Crystal & Symmetry & Case & Theory & Remark & Result \\
\hline
ZrSn2Se6 & C2/m & - & HISS & - & computed smallest direct gap 1.344 eV \\
As3 Ba8 I4 P1 & R-3m & - & r²SCAN+rVV10 & - & nearest neighbours (Ba–P) 3.21 Å; nearest neighbours (Ba–As) 3.24 Å; nearest neighbours (Ba–I) 3.68 Å \\
Na2 S5 Si2 & Cmcm & - & AMSET (on r²SCAN's bands) & - & mobility of electrons in the photodiode 4.6 cm²/(V s); mobility of holes in the photodiode 1.8 cm²/(V s) \\
Cd1 Sb2 Si1 & I-42d & - & HSE06 with spin–orbit coupling & - & undoped Seebeck coefficient with scattering by density of states (600 K) -654 μV/K; undoped Seebeck coefficient with scattering by density of states (900 K) -399 μV/K \\
SrGeO3 & P-1 & - & r2SCAN meta-GGA & - & elastic constant (C44) 32.4 GPa; elastic constant (C55) 43.8 GPa; elastic constant (C66) 10.7 GPa; elastic constant (C14) 3.2 GPa; elastic constant (C15) 0.0 GPa; elastic constant (C16) -1.7 GPa \\
As3 Cr1 Fe3 & Cmcm & - & r²SCAN+rVV10 & the magnetic order is undecided & largest atomic moment 2.96 μB; magnetisation 1.22 T; size of the spin polarisation at Fermi level 4 %; lead of parallel spins over the best other order 3 meV per magnetic atom \\
low-pressure magnesium boronitride & - & indium substituting for boron (In_B), 1 in every 8 substituted & HSE06 hybrid DFT & - & lattice constant a 3.527 Å; lattice constant c 16.46 Å; mean distance from the doped site to its 2 nearest neighbours 1.911 Å; change in volume per atom 2.370 % \\
C2 Cr1 Ga2 Mo3 & P3m1 & - & r2SCAN meta-GGA & - & site moments (Cr) 2.13 μB \\
C1 S2 Sc4 Se1 & P2/m & - & r2SCAN meta-GGA & - & unscreened plasma energy of free electrons 3.32 eV; least unscreened plasma energy over polarisations 2.68 eV; lowest plasmon 18.94 eV; sunlight absorbed by an opaque piece 61 %; daylight through a 10 nm film 56 %; width of hyperbolic range 0.23 eV \\
Hg2Mn3O8 & C2/m & at 300 K & r²SCAN+U & - & lattice thermal conductivity 5.4 W/(m K); isotopically pure lattice thermal conductivity 5.4 W/(m K); lattice thermal conductivity in 100 nm grains 3.8 W/(m K); lattice thermal diffusivity 2.0 mm²/s; isochoric heat capacity 2.66 MJ/(m³ K); heat capacity weighted anharmonic linewidth percent of frequency 1.5 \\
Al1 Mo3 V2 & C2/m & - & r2SCAN meta-GGA & - & electrons per atom (filled shells, V 3d) 3.9; band centre from the Fermi level (filled shells, V 3d) -1.52 eV; electrons per atom (filled shells, Mo 4d) 5.3; band centre from the Fermi level (filled shells, Mo 4d) -2.40 eV; electrons per atom (filled shells, Al 3p) 2.4; band centre from the Fermi level (filled shells, Al 3p) -3.02 eV \\
ordered TiI1.5Cl1.5 & Amm2 & - & r²SCAN+U+rVV10 & - & nearest neighbours (Ti–Cl) 2.45 Å; nearest neighbours (Ti–I) 2.79 Å \\